PBEsol predicts that a thin film exposing the (110) face of IrMnCrSi (thickness of about 8 Å, with substitution of the outermost Cr by Ti) (remark: doubtful) has a calculated electronic band gap of 0.0 eV.
GW (G0W0@r²SCAN) predicts that rhombohedral Al<sub>2</sub>Ga<sub>2</sub>Ge<sub>4</sub>TeSe<sub>3</sub> (R3m, no. 160) (start: r²SCAN) has a calculated electronic band gap of 1.4 eV.
HSE06 predicts that rhombohedral YSiS<sub>3</sub> (R-3, no. 148) has a calculated electronic band gap of 2.3 eV.
HSE06 gives monoclinic CaSr<sub>5</sub>Te<sub>6</sub> (C2/m, no. 12) a calculated electronic band gap of 2.4 eV.
r2SCAN predicts that monoclinic Co<sub>4</sub>Ni<sub>4</sub>Si<sub>3</sub>Ge (Pm, no. 6) (keeping the Pt<sub>4</sub>Co<sub>4</sub>Si<sub>3</sub>Ge lattice) has a calculated electronic band gap of 0.0 eV.
HSE06 gives monoclinic ScCs<sub>3</sub>S<sub>3</sub> (C2/m, no. 12) a calculated electronic band gap of 3.6 eV.
HSE06 gives hexagonal TlSi<sub>3</sub>As<sub>3</sub> (P6<sub>3</sub>/m, no. 176) a calculated electronic band gap of 0.5 eV.
HSE06 gives the (110) surface of Pt3Ni5 (P4/mmm) (9.4 Å film) a calculated electronic band gap of 0.0 eV.
HSE06 predicts that monoclinic Zn<sub>2</sub>K<sub>3</sub>RbAs<sub>2</sub>H<sub>2</sub> (Pm, no. 6) (-2.4% [001] uniaxial strain) has a calculated electronic band gap of 2.4 eV.
HSE06 predicts that Rb3Lu(AsO4)2 (No. 164) has a calculated electronic band gap of 5.6 eV.
HSE06 predicts that tetragonal MgGaZn<sub>2</sub>Li (I-4m2, no. 119) has a calculated electronic band gap of 0.0 eV.
HSE06 predicts that cubic LaLiRb<sub>2</sub>Cl<sub>6</sub> (Fm-3m, no. 225) has a calculated electronic band gap of 6.4 eV.
HSE06 predicts that triclinic Fe<sub>11</sub>O<sub>12</sub> (P-1, no. 2) has a calculated electronic band gap of 1.8 eV.
r2SCAN predicts that monoclinic Sn<sub>3</sub>Ge<sub>2</sub> (Cm, no. 8) (under +1.2% shear between [100] and [010]) has a calculated electronic band gap of 0.0 eV.
r²SCAN+U gives Na2NiRhF8 (sodium nickel rhodium fluoride) (No. 65) a calculated electronic band gap of 0.3 eV.
LDA (VWN) predicts that 2H-germanium carbide (biaxial ε<sub>∥</sub> = -0.75%, (0001) plane) has a calculated electronic band gap of 2.4 eV.
PBEsol+DMFT predicts that rhombohedral NiCo<sub>3</sub> (R-3m, no. 166) has a calculated electronic band gap of 0.0 eV.
PBEsol predicts that Pb2SnSSe2 (P-3m1) has a calculated electronic band gap of 0.0 eV.
HSE06 gives monoclinic Zn<sub>3</sub>Mn<sub>3</sub>As<sub>4</sub>O<sub>16</sub> (P2<sub>1</sub>/c, no. 14) a calculated electronic band gap of 3.2 eV.
HSE06 gives trigonal MgYKBr<sub>6</sub> (P-31c, no. 163) a calculated electronic band gap of 5.5 eV.
HSE06 gives rhombohedral Ga<sub>4</sub>InPAs<sub>4</sub> (R3m, no. 160) (at 1 GPa) a calculated electronic band gap of 1.0 eV.
PBEsol gives the (10-10) surface of CoAl6Ge2 (P-62m) (23.0 Å film) a calculated electronic band gap of 0.0 eV.
r2SCAN gives hexagonal Pt<sub>2</sub>NdB (P6<sub>2</sub>22, no. 180) (remark: 4f levels left out) a calculated electronic band gap of 0.0 eV.
HSE06 predicts that monoclinic LiTiCO<sub>7</sub>P (P2<sub>1</sub>, no. 4) has a calculated electronic band gap of 4.7 eV.
HSE06 gives rhombohedral Bi<sub>2</sub>Ca<sub>3</sub>Te<sub>6</sub> (R-3m, no. 166) a calculated electronic band gap of 1.4 eV.
PBEsol gives hexagonal tricobalt nitride (P6<sub>3</sub>22, no. 182) (biaxial ε<sub>∥</sub> = -0.8%, (10-10) plane) a calculated electronic band gap of 0.0 eV.
r²SCAN+D3(BJ) predicts that rhombohedral K<sub>4</sub>STe (R-3m, no. 166) has a calculated electronic band gap of 2.4 eV.
HSE06 predicts that tetragonal AuBaGe<sub>3</sub> (I4mm, no. 107) has a calculated electronic band gap of 0.0 eV.
HSE06 predicts that tetragonal Al<sub>2</sub>Ir<sub>5</sub>La (I4/mmm, no. 139) (keeping the LaPt<sub>5</sub>Al<sub>2</sub> lattice) has a calculated electronic band gap of 0.0 eV.
HSE12 gives orthorhombic MgSrGe (Pnma, no. 62) a calculated electronic band gap of 0.5 eV.
r²SCAN+rVV10 predicts that rhombohedral RhTlNa<sub>2</sub>Cl<sub>6</sub> (R3, no. 146) has a calculated electronic band gap of 1.8 eV.
r²SCAN+D3(BJ)-ATM+SOC gives trigonal Ga<sub>2</sub>ZnAg<sub>2</sub> (P-3m1, no. 164) a calculated electronic band gap of 0.0 eV.